Computed values

Compound	Symmetry	Method	Result
KGe₃SbO₉	P-6c2	DFT (r2SCAN)	average net Bader charge per K atom 0.91 e; average net Bader charge per Ge atom 2.52 e; average net Bader charge per Sb atom 3.20 e; average net Bader charge per O atom -1.30 e
IrInBr₆	C2	r2SCAN+rVV10	average net Bader charge per In atom 1.47 e; average net Bader charge per Ir atom 0.70 e; average net Bader charge per Br atom -0.36 e